According to HISS+SOC, hexagonal Zr₂PtPdGe₂ (P6̄m2) has a calculated electronic band gap of 0.00 eV. At the HSE06 level, Na2Er2HfS6 (C2/m) (remark: 4f levels left out) shows a calculated electronic band gap of 2.89 eV. According to HSE06, monoclinic Cs₆H₃IBr₂ (C2/m) has a calculated electronic band gap of 4.02 eV. According to HSEsol, orthorhombic caesium hydroxide (Cmc2₁) has a calculated electronic band gap of 5.46 eV. At the r²SCAN level, rhombohedral TlInO₂ (R3̄m) shows a calculated electronic band gap of 1.00 eV. According to HSE06, Na2TeO3 (P21/c) has a calculated electronic band gap of 4.34 eV. At the r²SCAN level, rhombohedral Fe₅CoNi (R3m) ((101̄0) in-plane biaxial strain of +4.5%, no out-of-plane cell relaxation) shows a calculated electronic band gap of 0.00 eV. According to HSE06, the (0001) rhombohedral La₂Pd₆B surface (R3̄m) (film 5.1 angstroms in thickness) has a calculated electronic band gap of 0.00 eV. According to SCAN, rhombohedral ScGa₂Al₂N₅ (R3m) (-0.5% (0001) biaxial strain) has a calculated electronic band gap of 3.01 eV. At the HSE06 level, KMgAsSe3 (P21/m) shows a calculated electronic band gap of 1.62 eV. At the r²SCAN level, orthorhombic La₂Ir₂In (Immm) shows a calculated electronic band gap of 0.00 eV. At the r²SCAN level, cubic Nb₃Zn₂N (P4₁32) shows a calculated electronic band gap of 0.00 eV. At the HSE06 level, Na2PbNiO4 (P2/m) shows a calculated electronic band gap of 2.22 eV. At the HSE06 level, CuSe4S2Br2 (P-1) shows a calculated electronic band gap of 1.34 eV. At the rev-vdW-DF2 level, monoclinic ZrSn₂Se₆ (C2/m) shows a calculated electronic band gap of 0.00 eV. According to HSE06, MgGeTeO6 (P42nm) has a calculated electronic band gap of 3.10 eV. According to HSE06, orthorhombic CsTlRuF₆ (Imm2) has a calculated electronic band gap of 2.53 eV. At the PBEsol level, monoclinic CoAu₆In₂ (C2/m) shows a calculated electronic band gap of 0.00 eV. At the HSE06 level, monoclinic Tl₂Ce₂MnS₆ (C2/m) shows a calculated electronic band gap of 1.48 eV. According to HSE06, trigonal LiSrPuCl₆ (P3̄1c) has a calculated electronic band gap of 3.66 eV. At the PBEsol level, orthorhombic Cu₃GeS₄ (Pmn2₁) (keeping the Ag₃GeS₄ lattice) shows a calculated electronic band gap of 0.00 eV. At the r²SCAN+rVV10 level, X2-scandium monosilicate shows a calculated electronic band gap of 5.04 eV. At the HSE06 level, monoclinic HgHI (C2) shows a calculated electronic band gap of 2.74 eV. At the HSE06 level, cubic ordered CdTe₀.₂₅Se₀.₇₅ (P4̄3m) shows a calculated electronic band gap of 1.40 eV. Experiment gives NiWO4 (wolframite, P2/c) a band gap of 2.97 eV. According to HSE06, monoclinic nickel tungsten oxide (P2₁/c) has a calculated electronic band gap of 1.21 eV. At the HSE06 level, monoclinic Ca₂AlNbO₆ (C2/m) shows a calculated electronic band gap of 4.80 eV. At the r²SCAN+U+rVV10 level, monoclinic FeGa₂Cl₆ (C2/c) shows a calculated electronic band gap of 2.74 eV. According to r²SCAN+rVV10, C14H9BrN2O2 (P21) has a calculated electronic band gap of 3.08 eV. According to HSE06, triclinic CsCu₂SnCl₈ (P1̄) has a calculated electronic band gap of 0.91 eV. According to PBEsol+DMFT, tetragonal Ba₂SrRuO₆ (I4/m) (-0.5% (001) biaxial strain) (remark: not the ground state) has a calculated electronic band gap of 0.00 eV. Measurements on unstrained NbIr (phase not stated) find a band gap of 0 eV (a metal, no gap). At the OFR2 level, tetragonal NbIr (P4/mmm) (uniaxially strained by -1.5% along [100]) shows a calculated electronic band gap of 0.00 eV. At the GW (G0W0 from r²SCAN) level, LiAuF4 (C2/c) shows a calculated electronic band gap of 6.43 eV.